Simulation summary

| Formula | Space group | System | Functional | Remark | Charge state with the lowest formation energy at every E_F in the gap [e] |
|---|---|---|---|---|---|
| alpha-SnO | P4/nmm | K on Sn's site next to a vacancy of Sn | HSE06 hybrid DFT | shallow levels aren't counted | -3 |
| B4 ZnO | - | Cl–S defect pair (Cl(O)–S(O)) | HSE06 hybrid DFT | shallow levels aren't counted | 1 |
| diamond-cubic Ge | Fd-3m | P on Ge's site | HSE06 hybrid DFT | shallow levels aren't counted | 1 |
| c-Si | - | Al–Ge defect pair (Al(Si)–Ge(Si)) | HSE06 hybrid DFT | shallow levels aren't counted | -1 |